| Formula | Space group | Functional | Result |
|---|---|---|---|
| Y(ClO4)Cl2 | I-4m2 | r2SCANh | unit cell volume (Z = 2) 292.2 Å³ |
| C7H7NO2S | P21/c | r2SCAN+rVV10 | conventional cell volume 713.5 Å³; number of formula units Z 4 |